Simulation summary

Q: What does r²SCAN give for cubic In3(PO4)2 in I-43d?
A: The isochoric heat capacity C_V at T = 50 K is 60 J/(mol K), the isochoric heat capacity C_V at T = 100 K is 114 J/(mol K), the isochoric heat capacity C_V at T = 200 K is 183 J/(mol K), the isochoric heat capacity C_V at T = 298 K is 226 J/(mol K), the isochoric heat capacity C_V at T = 600 K is 286 J/(mol K) and the isochoric heat capacity C_V at T = 1000 K is 308 J/(mol K).

Q: What does r²SCAN give for monoclinic BaBiO(BO3) in C2/m?
A: The isochoric heat capacity C_V at T = 50 K is 39.2 J/(mol K), the isochoric heat capacity C_V at T = 100 K is 74.2 J/(mol K), the isochoric heat capacity C_V at T = 200 K is 109.2 J/(mol K), the isochoric heat capacity C_V at T = 298 K is 128.1 J/(mol K), the isochoric heat capacity C_V at T = 600 K is 155.4 J/(mol K) and the isochoric heat capacity C_V at T = 1000 K is 166.6 J/(mol K).